Computed values

crystal; symmetry; system; method; remark; result
CuHgO6Se2; P2_1/c, #14; -; r2SCAN+U; -; "mean atoms-in-molecules (AIM) charge on Cu 1.27 e; mean atoms-in-molecules (AIM) charge on Hg 1.18 e; mean atoms-in-molecules (AIM) charge on Se 2.06 e; mean atoms-in-molecules (AIM) charge on O -1.10 e"
OS2Sr3; P-3m1, #164; -; DFT-r2SCAN; -; "bulk-to-shear modulus ratio 1.75; longitudinal speed of sound 5.17 km/s; shear wave velocity 2.94 km/s; average acoustic velocity 3.27 km/s; ΘD 339 K; κ_min 0.74 W m⁻¹ K⁻¹"
AsTeV; Immm, #71; -; DFT-r2SCAN; -; unsigned on-site spin magnetic moment (V, w/ SOC) 1.29 Bohr magnetons
FePd4Pt4; I4/mmm, #139; -; DFT-r2SCAN; -; "volume magnetization μ0M 0.59 T; spin polarisation at the Fermi level -33 %"
PbInPuBr6; P-31c; -; r2SCAN+U; -; magnetic moment on the plutonium atom 4.82 Bohr magnetons
YScIrAg; F-43m; -; DFT-r2SCAN; -; "real part of the relative permittivity at 633 nm -0.60; imaginary part of the dielectric function at 633 nm 13"
Cl6IrLiTl2; P-3m1, #164; -; DFT-HSE06; -; "calculated lowest direct bandgap 3.38 eV; calculated band-gap energy (incl. SOC) 3.03 eV; calculated direct gap Eg,dir with spin-orbit coupling included 3.16 eV"
Ag4SbTe2; C2, #5; 121Sb Mössbauer spectrum; r2SCAN+rVV10; -; "Sb quadrupole coupling constant -5.21 mm/s; electric field gradient Vzz at Sb 11.9 ×10²¹ V/m²"
Ag9Mg2Sr; R-3m, #166; neutral Sr vacancy, 48-atom cell, from the pure elements; rVV10; doubtful: it includes the strain energy of another functional's geometry; energy of formation 2.4 eV
Sr3Ag4Sn7; C2/m; 119Sn Mössbauer spectrum; DFT-r2SCAN; -; average Mössbauer isomer shift (IS) referenced to CaSnO3 or SnO2 2.27 mm/s
AsBaSb; Amm2, #38; -; vdW-DF; -; ΔHf -0.9 eV atom⁻¹
GdS3Tl3; P2_1/m, #11; -; r2SCAN+rVV10 shifted to the HSE06 gap; -; "n(589 nm) at 39° from c 3.08; refractive index nb at 589 nm 3.11; refractive index n at 46° from [100] (λ = 589 nm) 3.25"